Simulation summary

Formula	Symmetry	Method	Result
Ti3NbSn2C2	P3m1	r2SCAN meta-GGA	worst-axis ρ0λ 35.5 ×10⁻¹⁶ Ω m²
Cr3Rh4Ir	#139	r2SCAN meta-GGA	worst-axis ρ0λ 20.7 ×10⁻¹⁶ Ω m²
Ti2NbV2B6	Cmmm	r2SCAN meta-GGA	worst-axis ρ0λ 26.7 ×10⁻¹⁶ Ω m²
MnCo6As4	#187	r2SCAN meta-GGA	worst-axis ρ0λ 24.5 ×10⁻¹⁶ Ω m²; degree of spin polarization of the current 80 %